DFT results

| Formula | Symmetry | Functional | Result |
|---|---|---|---|
| wurtzite AlP | P63mc | DFT (PBE) | unit cell volume (4 atoms) 83.44 Å³ |
| LaYTa2O8 | C2, No. 5 | MACE-MPA-0 (machine-learned potential) | unit cell volume (24 atoms) 320.3 Å³; volume per atom 13.35 Å³ |
| hafnium nitride bromide | Pmmn, No. 59 | PET-MAD-S 1.6+D3(BJ) (machine-learned potential) | unit cell volume (6 atoms) 126.8 Å³; volume per atom 21.14 Å³ |
| Nb4GePN2 | P-6m2, No. 187 | PET-OMat-S (machine-learned potential) | unit cell volume (Z = 1) 112.1 Å³ |